r2SCAN run on CaMgCu17 [R3m, rhombohedral] finished: quadrupole coupling size (Mg) = 2.11 MHz, highest NQR line (Mg) = 0.633 MHz
r²SCAN+D3(BJ)-ATM run on Na2MgSnSe4 [I-4, tetragonal], at 2 GPa finished: static permittivity = 9.0
PBEsol run on AgCd7 [P-6m2, hexagonal] finished: energy of formation = -0.03 eV/atom
r2SCAN run on Ca3Sn2N2 [I4/mmm, tetragonal] finished: shear modulus = 47.0 GPa, Young's modulus = 114 GPa, Poisson ratio = 0.22, density = 4.57 g/cm³, hydrostatic bulk modulus = 65.9 GPa, universal anisotropy index = 0.08